Simulation summary

| Compound | Space group | Theory | Result | measured |
|---|---|---|---|---|
| MnPO₃F·2H₂O | P1̄ | r2SCAN+U+rVV10 shifted to the HSE06 gap | long-wavelength refractive index 1.57; electronic dielectric constant 2.47; index of refraction at 589 nm 1.58; Δn(λ → ∞) 0.048; birefringence at a wavelength of 589 nm 0.049; Vd 76 | - |
| MnCdO₃ | R3̄ | r2SCAN+U shifted to the HSE06 gap | long-wavelength refractive index 2.40; electronic dielectric constant 5.75; index of refraction at 589 nm 2.55; Δn(λ → ∞) 0.077; birefringence at a wavelength of 589 nm 0.093; Vd 11 | - |
| MoLiSb₂O₈ | Cmmm | r2SCAN+U shifted to the HSE06 gap | long-wavelength refractive index 2.20; electronic dielectric constant 4.85; index of refraction at 589 nm 2.32; Δn(λ → ∞) 0.225; birefringence at a wavelength of 589 nm 0.284; threshold energy for direct absorption of 1 per micrometer 2.83 eV | - |
| CdAsO₂F | P2₁/m | r2SCAN shifted to the HSE06 gap | long-wavelength refractive index 1.89; electronic dielectric constant 3.56; index of refraction at 589 nm 1.93; Δn(λ → ∞) 0.178; birefringence at a wavelength of 589 nm 0.196; Vd 29 | - |
| KIrP₂O₈ | C2/m | r2SCAN shifted to the HSE06 gap | long-wavelength refractive index 2.31; electronic dielectric constant 5.35; index of refraction at 589 nm 3.06; Δn(λ → ∞) 0.527; birefringence at a wavelength of 589 nm 2.396; threshold energy for direct absorption of 1 per micrometer 1.55 eV | - |
| MgPTe₃ | C2/m | r2SCAN+rVV10 shifted to the HSE06 gap | long-wavelength refractive index 2.95; electronic dielectric constant 8.68; index of refraction at 589 nm 3.56; Δn(λ → ∞) 0.508; birefringence at a wavelength of 589 nm 0.783; threshold energy for direct absorption of 1 per micrometer 2.06 eV | - |
| LiNH₃At | P2₁ | r2SCAN shifted to the HSE06 gap with spin–orbit coupling | long-wavelength refractive index 1.81; electronic dielectric constant 3.29; index of refraction at 589 nm 1.88; Δn(λ → ∞) 0.054; birefringence at a wavelength of 589 nm 0.061; Vd 18 | - |
| C25H20Cl4O8S4Si | I-4 | r2SCAN+rVV10 shifted to the HSE06 gap | long-wavelength refractive index 1.77; electronic dielectric constant 3.15; index of refraction at 589 nm 1.82; Δn(λ → ∞) 0.004; birefringence at a wavelength of 589 nm 0.010; Vd 23 | - |
| Bi2AlTe2BrCl4 | C2/c | r2SCAN+rVV10 shifted to the HSE06 gap | long-wavelength refractive index 2.65; electronic dielectric constant 7.00; index of refraction at 589 nm 3.08; Δn(λ → ∞) 0.345; birefringence at a wavelength of 589 nm 0.718; threshold energy for direct absorption of 1 per micrometer 2.03 eV | - |
| NpBiLi₂Te₄ | P2/m | r2SCAN+rVV10 shifted to the HSE06 gap | long-wavelength refractive index 3.24; electronic dielectric constant 10.5; index of refraction at 589 nm 3.99; Δn(λ → ∞) 0.105; birefringence at a wavelength of 589 nm 0.239; threshold energy for direct absorption of 1 per micrometer 1.86 eV | - |
| MgMn₂O₉P₂ | Pnma | r2SCAN+U shifted to the HSE06 gap | long-wavelength refractive index 1.86; electronic dielectric constant 3.45; index of refraction at 589 nm 1.95; Δn(λ → ∞) 0.150; birefringence at a wavelength of 589 nm 0.180; threshold energy for direct absorption of 1 per micrometer 2.94 eV | - |
| TlPbGaF6 | P312 | r2SCAN shifted to the HSE06 gap with spin–orbit coupling | long-wavelength refractive index 1.64; electronic dielectric constant 2.68; index of refraction at 589 nm 1.67; Δn(λ → ∞) 0.034; birefringence at a wavelength of 589 nm 0.034; Vd 32 | - |
| MnZnMgSiO₆ | Cmce | r2SCAN+U shifted to the HSE06 gap | long-wavelength refractive index 1.93; electronic dielectric constant 3.72; index of refraction at 589 nm 1.99; Δn(λ → ∞) 0.040; birefringence at a wavelength of 589 nm 0.032; Vd 20 | - |
| RbCuIn2Br8 | R-3 | r2SCAN+rVV10 shifted to the HSE06 gap | long-wavelength refractive index 1.94; electronic dielectric constant 3.76; index of refraction at 589 nm 2.02; Δn(λ → ∞) 0.051; birefringence at a wavelength of 589 nm 0.071; threshold energy for direct absorption of 1 per micrometer 3.09 eV | - |
| Sn₃In₄O₁₂ | P1 | r2SCAN shifted to the HSE06 gap | long-wavelength refractive index 2.01; electronic dielectric constant 4.03; index of refraction at 589 nm 2.06; Δn(λ → ∞) 0.004; birefringence at a wavelength of 589 nm 0.002; Vd 21 | - |
| KNb3O6(TeO3)2 | Pbcm | r2SCAN shifted to the HSE06 gap | long-wavelength refractive index 2.09; electronic dielectric constant 4.38; index of refraction at 589 nm 2.16; Δn(λ → ∞) 0.104; birefringence at a wavelength of 589 nm 0.118; Vd 23 | - |
| Bi₂GeS₄ | R3̄m | r2SCAN shifted to the HSE06 gap with spin–orbit coupling | long-wavelength refractive index 4.20; electronic dielectric constant 17.6; index of refraction at 589 nm 4.61; Δn(λ → ∞) 0.328; birefringence at a wavelength of 589 nm 0.136; threshold energy for direct absorption of 1 per micrometer 0.90 eV | - |
| KHg3F7 | C2/m | r2SCAN shifted to the HSE06 gap | long-wavelength refractive index 1.68; electronic dielectric constant 2.81; index of refraction at 589 nm 1.71; Δn(λ → ∞) 0.050; birefringence at a wavelength of 589 nm 0.058; Vd 28 | - |
| TaRuRhO₆ | P4₂nm | r2SCAN shifted to the HSE06 gap | long-wavelength refractive index 3.05; electronic dielectric constant 9.32; index of refraction at 589 nm 3.59; Δn(λ → ∞) 0.105; birefringence at a wavelength of 589 nm 1.016; threshold energy for direct absorption of 1 per micrometer 1.86 eV | - |
| Mo₂Nd₂O₇ | I4₁/a | r2SCAN+U shifted to the HSE06 gap | long-wavelength refractive index 2.41; electronic dielectric constant 5.82; index of refraction at 589 nm 2.35; Δn(λ → ∞) 0.005; birefringence at a wavelength of 589 nm 0.036; threshold energy for direct absorption of 1 per micrometer 1.39 eV | - |
| InCa₃As₃ | Pnma | r2SCAN+rVV10 shifted to the HSE06 gap | long-wavelength refractive index 3.06; electronic dielectric constant 9.36; index of refraction at 589 nm 3.67; Δn(λ → ∞) 0.079; birefringence at a wavelength of 589 nm 0.232; threshold energy for direct absorption of 1 per micrometer 1.52 eV | - |
| CrMn₂Li₃O₆ | C2/m | r2SCAN+U shifted to the HSE06 gap | long-wavelength refractive index 2.07; electronic dielectric constant 4.28; index of refraction at 589 nm 2.14; Δn(λ → ∞) 0.295; birefringence at a wavelength of 589 nm 0.351; threshold energy for direct absorption of 1 per micrometer 2.59 eV | - |
| hydromagnesite (Mg₅(CO₃)₄(OH)₂·4H₂O) | - | r2SCAN+rVV10 shifted to the HSE06 gap | long-wavelength refractive index 1.54; electronic dielectric constant 2.36; index of refraction at 589 nm 1.55; Δn(λ → ∞) 0.031; birefringence at a wavelength of 589 nm 0.033; Vd 75 | refractive index = 1.527 (hydromagnesite, single crystal, at 589 nm) |
| C14H15N3O3 | P-1 | r2SCAN+rVV10 shifted to the HSE06 gap | long-wavelength refractive index 1.86; electronic dielectric constant 3.45; index of refraction at 589 nm 1.95; Δn(λ → ∞) 0.598; birefringence at a wavelength of 589 nm 0.745; Vd 11 | - |
| GeNbP₃O₁₂ | R3c | r2SCAN shifted to the HSE06 gap | long-wavelength refractive index 1.73; electronic dielectric constant 3.00; index of refraction at 589 nm 1.76; Δn(λ → ∞) 0.021; birefringence at a wavelength of 589 nm 0.024; Vd 31 | - |
| WNiMg₂O₆ | P2₁/c | r2SCAN+U shifted to the HSE06 gap | long-wavelength refractive index 2.16; electronic dielectric constant 4.66; index of refraction at 589 nm 2.24; Δn(λ → ∞) 0.061; birefringence at a wavelength of 589 nm 0.073; Vd 19 | - |
| TlBiC₂O₆ | C2/c | r2SCAN shifted to the HSE06 gap | long-wavelength refractive index 1.90; electronic dielectric constant 3.61; index of refraction at 589 nm 1.94; Δn(λ → ∞) 0.147; birefringence at a wavelength of 589 nm 0.160; Vd 32 | - |
| TlLuS2 | R-3m | r2SCAN shifted to the HSE06 gap | long-wavelength refractive index 2.60; electronic dielectric constant 6.75; index of refraction at 589 nm 2.78; Δn(λ → ∞) 0.097; birefringence at a wavelength of 589 nm 0.122; threshold energy for direct absorption of 1 per micrometer 3.26 eV | - |
| C₂₆H₂₂N₄O₄ | P1̄ | r2SCAN+rVV10 shifted to the HSE06 gap | long-wavelength refractive index 1.87; electronic dielectric constant 3.49; index of refraction at 589 nm 1.98; Δn(λ → ∞) 0.465; birefringence at a wavelength of 589 nm 0.644; Vd 7.3 | - |
| Mo₂Cu₃O₉ | P1̄ | r2SCAN shifted to the HSE06 gap | long-wavelength refractive index 2.08; electronic dielectric constant 4.35; index of refraction at 589 nm 2.16; Δn(λ → ∞) 0.131; birefringence at a wavelength of 589 nm 0.164; Vd 19 | - |
| Mn₄Tb₂Ba₂O₁₁ | Ibam | r2SCAN+U shifted to the HSE06 gap | long-wavelength refractive index 2.21; electronic dielectric constant 4.88; index of refraction at 589 nm 2.32; Δn(λ → ∞) 0.059; birefringence at a wavelength of 589 nm 0.130; Vd 12 | - |
| CaMg14TiO16 | Pmmm | r2SCAN+U shifted to the HSE06 gap | long-wavelength refractive index 1.77; electronic dielectric constant 3.14; index of refraction at 589 nm 1.80; Δn(λ → ∞) 0.018; birefringence at a wavelength of 589 nm 0.023; threshold energy for direct absorption of 1 per micrometer 3.82 eV | - |